With r²SCAN+rVV10 shifted to the HSE06 gap, we obtain for C8H5F (P2_1, no. 4) a refractive index extrapolated to infinite wavelength of 1.81, an electronic part of the relative permittivity (εel) of 3.26, an optical constant n at 589 nm of 1.87, a Δn (long-wavelength limit) of 0.387, a birefringence at a wavelength of 589 nm of 0.437 and a Vd of 18. Calculations on Ca2ScRh7P3 (I-4m2) with r²SCAN yield an intensity reflection coefficient at 450 nm of 51 %, an intensity reflection coefficient at 550 nm of 55 %, an intensity reflection coefficient at 633 nm of 60 % and an intensity reflection coefficient at 650 nm of 61 %. Calculations on ScHfCu2 (Fm-3m, no. 225) with r²SCAN yield a calculated energy band gap of 0.00 eV. Calculations on the (110) surface of MgSb2O6 (P42/mnm) with r²SCAN yield a surface ionization potential of 7.68 eV. With r²SCAN+rVV10, we obtain for the (111) surface of TbSb (Fm-3m) (ending in half a plane of Tb over Sb) a work function Φ of 2.31 eV. Calculations on ZnInSnN3 (Cc, no. 9) with PBE0 yield a calculated minimum vertical band gap of 1.760 eV. With r²SCAN, we obtain for AgAs2 (P21/c) a Vzz(Ag) of -6.95 ×10²¹ V/m² and an asymmetry parameter of the electric field gradient at Ag of 0.69. Calculations on Pd6Al (R-3m, no. 166) with r²SCAN yield a Bader volume averaged over Pd sites of 16.1 Å3 and a Bader volume averaged over Al sites of 6.9 Å3. Calculations on chromium tantalate (I4_1md, no. 109) with r²SCAN yield an atomic volume of 10.9 A^3/atom. With r²SCAN+rVV10, we obtain for C6H9ClN4O5 (P-1, no. 2) a N 2p electron count per atom (filled states) of 3.3, a nitrogen 2p band centre (filled states only, valence band top at zero) of -6.16 eV, a Cl 3p electron count per atom (filled states) of 1.4 and a chlorine 3p band centre (filled states only, valence band top at zero) of -8.93 eV. With r²SCAN, we obtain for La6AgGa5 (Immm, no. 71) a Vzz(Ag) of 0.78 ×10²¹ V/m² and an asymmetry parameter of the electric field gradient at Ag of 0.04. Calculations on CoPdPtAu (P4mm, no. 99) with r²SCAN + spin-orbit coupling yield an orbital moment per Co atom (M ∥ c) of 0.082 Bohr magnetons and a m_orb(Co) for M ∥ a of 0.059 Bohr magnetons. Calculations on holes in the valence band of γ-lead tetragermanate with r²SCAN + spin-orbit coupling yield a thermoelectric power (TEP) at 900 K with doping of 1e+18 per cubic centimetre of 827 μV K⁻¹, a thermoelectric power (TEP) at 900 K with doping of 1e+19 per cubic centimetre of 629 μV K⁻¹, a thermoelectric power (TEP) at 900 K with doping of 1e+20 per cubic centimetre of 430 μV K⁻¹ and a thermoelectric power (TEP) at 900 K with doping of 1e+21 per cubic centimetre of 231 μV K⁻¹. With GGA-PBEsol, we obtain for B2 LaMg a net spin moment of 0.00 Bohr magnetons per atom. Calculations on AgGaO(SO4) (C2/c, no. 15) with r²SCAN shifted to the HSE06 gap yield a refractive index extrapolated to infinite wavelength of 1.79, an electronic part of the relative permittivity (εel) of 3.20, an optical constant n at 589 nm of 1.81, a Δn (long-wavelength limit) of 0.043, a birefringence at a wavelength of 589 nm of 0.045 and a Vd of 57. With r²SCAN, we obtain for Mg2Rh5SnB2 (P4/mbm, no. 127) a plasma energy of 2.73 eV, an RMS Fermi velocity of 4.28 ×10⁵ m/s, an electrical resistivity times electron MFP of 31.8 ×10⁻¹⁶ Ω m², a lowest plasma frequency ωp of 2.45 eV, a maximum plasma energy ħω_p of 3.20 eV and a ρλ product along the best axis of 23.6 ×10⁻¹⁶ Ω m².